Simulation summary

At the r²SCAN level, fcc zirconium shows a unit cell volume of 93.36 Å³ and a number of atoms in the cell of 4.